DFT results

When AgNiMg2 [Fm-3m, No. 225] is calculated with PET-OMAD-S (machine-learned potential), the volume of the unit cell (Z = 4) is 250.6 Å³ and the volume per atom is 15.66 Å³. When BiV2SbO8 [C2] is calculated with r²SCAN, the volume of the unit cell is 385.7 Å³ and the number of atoms in the cell is 24. When Na3GaF6 [P21/c] is calculated with r²SCAN, the volume of the unit cell is 241.0 Å³, the number of formula units Z is 2 and the volume per atom is 12.05 Å³. When CdZn5SiO8 [Immm, No. 71] is calculated with PBEsol, the volume of the unit cell (30 atoms) is 317.1 Å³. When SrBaGe2O6 [Fm-3m, No. 225] is calculated with PBEsol, the volume of the unit cell is 459.7 Å³ and the number of atoms in the cell is 40. We ran SevenNet-l3i5 (machine-learned potential) on InRuLi2 [F-43m, No. 216] and found that its volume of the unit cell is 250.4 Å³ and its number of formula units Z is 4. We ran LDA on Mo2AlRh [Cmmm] and found that its volume of the unit cell (Z = 2) is 114.4 Å³ and its volume per atom is 14.30 Å³. We ran PET-OMAD-S (machine-learned potential) on In2K [Imma, No. 74] and found that its volume of the unit cell (Z = 4) is 367.1 Å³.